First-principles data

When NdNiAl (P-62m, No. 189) is calculated with r²SCAN, the average on-site force constant of Nd is 98 N/m, the average on-site force constant of Ni is 63 N/m and the average on-site force constant of Al is 96 N/m. We ran r²SCAN+U+rVV10 on CdCl2-type nickel dioxide and found that its average on-site force constant of Ni is 613 N/m and its average on-site force constant of O is 285 N/m. We ran r²SCAN on europium(II) tetraborate (Pmn2₁, No. 31) and found that its average on-site force constant of Eu is 110 N/m, its average on-site force constant of B is 505 N/m and its average on-site force constant of O is 417 N/m. We ran r²SCAN on Y₃AgSiS₇ (P6₃, No. 173) and found that its average on-site force constant of Ag is 118 N/m, its average on-site force constant of Y is 101 N/m, its average on-site force constant of Si is 306 N/m and its average on-site force constant of S is 135 N/m. We ran r²SCAN+U on Sr₃YFeO₆ (R-3c, No. 167) and found that its average on-site force constant of Sr is 119 N/m, its average on-site force constant of Y is 283 N/m, its average on-site force constant of Fe is 238 N/m and its average on-site force constant of O is 135 N/m. When Gd₂WO₆ (P2₁2₁2₁, No. 19) is calculated with r²SCAN, the average on-site force constant of Gd is 209 N/m, the average on-site force constant of W is 635 N/m and the average on-site force constant of O is 214 N/m. When cubic Laves phase ThRu₂ is calculated with r²SCAN, the average on-site force constant of Th is 104 N/m and the average on-site force constant of Ru is 106 N/m. We ran r²SCAN on smithsonite (ZnCO3) (R-3c) and found that its average on-site force constant of Zn is 128 N/m, its average on-site force constant of C is 900 N/m and its average on-site force constant of O is 408 N/m.